With r2SCAN shifted to the HSE06 gap, we obtain for Ca7CuPt2O12 (C2) a refractive index nb at 589 nm of 2.05, a refractive index (589 nm, 34° from c) of 2.06 and a refractive index for 589 nm light polarised at an angle of 35° to the a-axis of 2.14. With r²SCAN, we obtain for PrPtSb (P63mc) a ρ_calc of 10.20 g/cm³, an energy relative to competing phases of 11 meV atom⁻¹ and a density of states at the Fermi energy of 0.26 per eV per atom. With r2SCAN+rVV10, we obtain for AcBr6In2Na (R3) an E_hull of 94 meV atom⁻¹, an E_coh per atom of 3.44 eV/atom, a ρ_calc of 4.36 g/cm³ and a ΔHf (incl. SOC) of -1.513 eV/atom. Calculations on N2O (Pnma) with r2SCAN+rVV10 yield a DOS effective mass md* of the conduction band of 3.6 mₑ, an effective density of states in the conduction band at 300 K of 1.7e+20 per cm³, an energy of the next conduction band above the lowest one of 0.00 eV, an effective mass (holes) of 4.7 mₑ, a mh* (DOS) of 9.4 mₑ and an effective density of states for holes at T = 300 K of 7.2e+20 per cm³.